Computed values

r2SCAN gives NaCa2TcN4 in Pmn2_1, orthorhombic a conventional cell volume (Z = 2) of 257.1 Å³.
r²SCAN+rVV10 predicts that Ba2RhCu in R3m has a conventional cell volume (hexagonal axes) of 414.1 Å³ and a number of atoms in the cell of 12.
r²SCANh gives Bi2O3 in C2/m, monoclinic a conventional cell volume of 474.6 Å³ and a number of formula units Z of 6.
LDA gives Pb8SSe7 in Pmmm, orthorhombic a conventional cell volume (16 atoms) of 444.8 Å³ and a volume per atom of 27.80 Å³.